At the HSEsol level, monteponite (cadmium monoxide) shows a Debye temperature θ$_{D}$ of 373 K. When it is measured, the Debye temperature is 255 K (NaCl structure, diffraction, neutral-atom scattering factors, X-ray Debye-Waller factors).
At the HSE06+D3 level, caesium tetrachlorocuprate (Pnma, orthorhombic) shows a Debye temperature θ$_{D}$ of 118 K.
At the PBE0 level, GdRh$_{2}$Si$_{2}$ (I4/mmm, tetragonal) shows a Debye temperature θ$_{D}$ of 475 K.